Simulation summary

formula	space group	method	remark	conventional cell volume (Z = 2) [Å³]	volume per atom [Å³]
Mn2Ru5RhGa4	Cm	r2SCAN	not the ground state	322.5	13.44